## tetragonal thallium copper gold selenide (Tl2CuAuSe4) (space group I-4, tetragonal)
r²SCAN+rVV10 results
E_above_hull: 88 meV atom⁻¹
atomization energy per atom: 3.11 eV/atom
electronic DOS g(EF): 0.04 per eV per atom
unrenormalised electronic heat capacity coefficient: 0.80 mJ/(mol K²)
crystal density: 7.64 g/cm3
heat of formation with spin-orbit effects included: -0.171 eV/atom

## orthorhombic rubidium copper gold selenide (RbCuAuSe2) (space group Cmme, orthorhombic)
r²SCAN+rVV10 results
E_above_hull: 58 meV atom⁻¹
atomization energy per atom: 3.38 eV/atom
electronic DOS g(EF): 0.63 per eV per atom
unrenormalised electronic heat capacity coefficient: 7.40 mJ/(mol K²)
crystal density: 6.57 g/cm3
heat of formation with spin-orbit effects included: -0.539 eV/atom

## tetragonal intermetallic V3Cr2Ga (space group P4/mmm, tetragonal)
r2SCAN meta-GGA results
E_above_hull: 87 meV atom⁻¹
atomization energy per atom: 4.07 eV/atom
electronic DOS g(EF): 0.68 per eV per atom
unrenormalised electronic heat capacity coefficient: 9.66 mJ/(mol K²)
crystal density: 6.79 g/cm3

## monoclinic intermetallic PdAu4In (space group C2/m, monoclinic)
r2SCAN meta-GGA results
E_above_hull: 20 meV atom⁻¹
atomization energy per atom: 3.55 eV/atom
electronic DOS g(EF): 0.30 per eV per atom
unrenormalised electronic heat capacity coefficient: 4.26 mJ/(mol K²)
crystal density: 15.91 g/cm3
heat of formation with spin-orbit effects included: -0.191 eV/atom

## monoclinic americium technetium oxide (Am5Tc2O12) (space group C2/m, monoclinic)
r2SCAN meta-GGA results
E_above_hull: 2 meV atom⁻¹
atomization energy per atom: 5.83 eV/atom
electronic DOS g(EF): 0.41 per eV per atom
unrenormalised electronic heat capacity coefficient: 18.1 mJ/(mol K²)
crystal density: 10.04 g/cm3
heat of formation with spin-orbit effects included: -2.830 eV/atom

## orthorhombic iron nickel arsenide (Fe3NiAs2) (space group Pmc21, orthorhombic)
r2SCAN meta-GGA results
E_above_hull: 124 meV atom⁻¹
atomization energy per atom: 4.09 eV/atom
electronic DOS g(EF): 0.53 per eV per atom
unrenormalised electronic heat capacity coefficient: 7.56 mJ/(mol K²)
crystal density: 7.60 g/cm3

## orthorhombic copper manganese sulfide (Cu2MnS3) (space group Fdd2, orthorhombic)
r2SCAN meta-GGA results
E_above_hull: 16 meV atom⁻¹
atomization energy per atom: 3.87 eV/atom
electronic DOS g(EF): 0.46 per eV per atom
unrenormalised electronic heat capacity coefficient: 6.54 mJ/(mol K²)
crystal density: 4.23 g/cm3

## cubic manganese iron antimonide (MnFeSb) (space group F-43m, cubic)
r2SCAN meta-GGA results
E_above_hull: 169 meV atom⁻¹
atomization energy per atom: 3.47 eV/atom
electronic DOS g(EF): 0.42 per eV per atom
unrenormalised electronic heat capacity coefficient: 2.97 mJ/(mol K²)
crystal density: 7.11 g/cm3
heat of formation with spin-orbit effects included: 0.015 eV/atom

## orthorhombic intermetallic Hf2Ni3Ga5 (space group Cmc21, orthorhombic)
r2SCAN meta-GGA results
E_above_hull: 27 meV atom⁻¹
atomization energy per atom: 4.61 eV/atom
electronic DOS g(EF): 0.35 per eV per atom
unrenormalised electronic heat capacity coefficient: 8.2 mJ/(mol K²)
crystal density: 9.95 g/cm3
heat of formation with spin-orbit effects included: -0.525 eV/atom

## Ca2Ag7In12 (space group P-6)
r2SCAN meta-GGA results
E_above_hull: 53 meV atom⁻¹
atomization energy per atom: 2.69 eV/atom
electronic DOS g(EF): 0.36 per eV per atom
unrenormalised electronic heat capacity coefficient: 17.8 mJ/(mol K²)
crystal density: 7.52 g/cm3

## tetragonal intermetallic Co2FeAl (space group P4/mmm, tetragonal)
r2SCAN meta-GGA results
E_above_hull: 31 meV atom⁻¹
atomization energy per atom: 4.79 eV/atom
electronic DOS g(EF): 0.21 per eV per atom
unrenormalised electronic heat capacity coefficient: 1.96 mJ/(mol K²)
crystal density: 7.33 g/cm3

## cubic intermetallic Y2MgAg (space group Fm-3m, cubic)
r2SCAN meta-GGA results
E_above_hull: 62 meV atom⁻¹
atomization energy per atom: 3.36 eV/atom
electronic DOS g(EF): 0.93 per eV per atom
unrenormalised electronic heat capacity coefficient: 8.72 mJ/(mol K²)
crystal density: 5.02 g/cm3